Calculated properties

Within MS1, tetragonal MgTiN2 (space group I-42d, no. 122) is found to have a unit cell volume of 200.8 Å³, a number of formula units Z of 4 and a volume per atom of 12.55 Å³.
monoclinic MgZnCd6S3Se5 (space group Cm, no. 8) was studied in PET-OMat-S (machine-learned potential), where its cell volume V equals 873.3 Å³ and its number of formula units Z equals 2.